TM run on Mg3CdO4 (C2/m, no. 12) finished: conventional cell volume (16 atoms) = 165.7 Å³